Task: estimate the DFT-HSE06 result for LaTaAs2 in R-3m.
Answer: lowest zone-center optical phonon frequency (negative if imaginary) 92.35 cm-1

Q: What does WC give for HfAuAgZn in F-43m?
A: The lowest zone-center optical phonon frequency (negative if imaginary) is 110.6 cm-1.

Q: What does DFT-HSE06 give for ZrMn2O6 in P-31m (under 10 GPa) (remark: not the ground state)?
A: The lowest zone-center optical phonon frequency (negative if imaginary) is 214.1 cm-1.

Q: What does DFT-r2SCAN give for Heusler GdPd2In ((001)-plane biaxial strain: -1%)?
A: The lowest zone-center optical phonon frequency (negative if imaginary) is 70.79 cm-1.

Task: estimate the DFT-r2SCAN result for Hg3ZnTe4 in Amm2 (under 2 GPa).
Answer: lowest zone-center optical phonon frequency (negative if imaginary) 10.97 cm-1

Q: What does DFT-HSE06 give for BaZrCu in P4/nmm?
A: The lowest zone-center optical phonon frequency (negative if imaginary) is 59.96 cm-1.

Q: What does DFT-r2SCAN give for AlB3N3As in R3m?
A: The lowest zone-center optical phonon frequency (negative if imaginary) is 110.2 cm-1.

Task: estimate the vdW-DF3-opt1 result for Ba2Ag in I4/mcm (constrained to the Ca2Ag lattice).
Answer: lowest zone-center optical phonon frequency (negative if imaginary) -37.32 cm-1

Task: estimate the DFT-HSE06 result for Sc4As3Te in Cmmm.
Answer: lowest zone-center optical phonon frequency (negative if imaginary) 92.51 cm-1

Task: estimate the MACE-MPA-0 (machine-learned potential) result for In2BiSbS6 in Pmn21 (+1.5% biaxial strain in the (100) plane, other dimensions held).
Answer: lowest zone-center optical phonon frequency (negative if imaginary) 11.34 cm-1

Q: What does PET-OMat-S (machine-learned potential) give for γ''-NbNi3 (uniaxially strained by -0.5% along [110])?
A: The lowest zone-center optical phonon frequency (negative if imaginary) is 171.1 cm-1.

Q: What does DFT-r2SCAN give for NaScRuH6 in F-43m?
A: The lowest zone-center optical phonon frequency (negative if imaginary) is 169.3 cm-1, the mean high-frequency relative permittivity is 5.876, the directionally averaged long-wavelength refractive index is 2.424 and the optical birefringence (extraordinary minus ordinary) is 0.000.

Q: What does AM05 give for MgLuScIn in F-43m?
A: The lowest zone-center optical phonon frequency (negative if imaginary) is 123.7 cm-1.

Task: estimate the DFT-HSE06 result for BaScSiF in P4/nmm ((100)-plane biaxial strain: +0.75%).
Answer: lowest zone-center optical phonon frequency (negative if imaginary) 57.99 cm-1

Q: What does DFT (LDA) give for KBrCl2 in R-3m?
A: The lowest zone-center optical phonon frequency (negative if imaginary) is 67.72 cm-1, the mean high-frequency relative permittivity is 3.780, the directionally averaged long-wavelength refractive index is 1.944 and the optical birefringence (extraordinary minus ordinary) is 0.663.

Task: estimate the DFT-PBEsol result for In5As2Sb3 in R3m.
Answer: lowest zone-center optical phonon frequency (negative if imaginary) 25.38 cm-1, orientation-averaged phonon thermal conductivity at room temperature 8.534 W/(m K), lattice thermal conductivity perpendicular to the c axis at room temperature 9.060 W/(m K) and directionally averaged lattice thermal conductivity at room temperature without isotope scattering 8.562 W/(m K)

Task: estimate the DFT-HSE06 result for ThSeF2 in Pmmn.
Answer: lowest zone-center optical phonon frequency (negative if imaginary) 70.67 cm-1

Q: What does DFT-PBEsol give for BaSbO3 in R3 (on the lattice of BaBiO3)?
A: The lowest zone-center optical phonon frequency (negative if imaginary) is -85.02 cm-1.

Q: What does SevenNet-l3i5 (machine-learned potential) give for Ca6Ge2O in Fm-3m (constrained to the Ca6Sn2O lattice)?
A: The lowest zone-center optical phonon frequency (negative if imaginary) is -84.12 cm-1.

Q: What does DFT-HSE06 give for BaAuPb3 in I4mm?
A: The lowest zone-center optical phonon frequency (negative if imaginary) is 30.12 cm-1.

Task: estimate the DFT-r2SCAN result for HfBe2 in P6/mmm.
Answer: lowest zone-center optical phonon frequency (negative if imaginary) 373.7 cm-1

Task: estimate the DFT-HSE06 result for Ca2LuWO6 in C2/m (remark: doubtful: the cells may be in different spin or electronic states, so their differences needn't come from the stated change).
Answer: lowest zone-center optical phonon frequency (negative if imaginary) 89.80 cm-1

Task: estimate the rVV10 result for HfTeSe2S2 in P-1.
Answer: lowest zone-center optical phonon frequency (negative if imaginary) 23.18 cm-1

Q: What does DFT-PBEsol give for CaHgCl2 in R-3m (+3.38% shear deformation between [0001] and [11-20])?
A: The lowest zone-center optical phonon frequency (negative if imaginary) is 11.24 cm-1, the mean high-frequency relative permittivity is 3.321 and the directionally averaged long-wavelength refractive index is 1.823.